[PET-MAD-S 1.6 (machine-learned potential)] MgCN2 in R-3m: unit cell volume (hexagonal axes) = 130.6 Å³, number of formula units Z = 3, volume per atom = 10.89 Å³